First-principles data

Calculations on a H_{i} center in 8H-ZnS (in the growth that favours it most) with r²SCAN with HSE06 band edges yield a midgap formation energy of 2.10 eV.

With r²SCAN with HSE06 band edges, we obtain for P on Si's site in BaSnSi3O9 [P-6c2] (in the growth that favours it most) a midgap formation energy of 0.11 eV.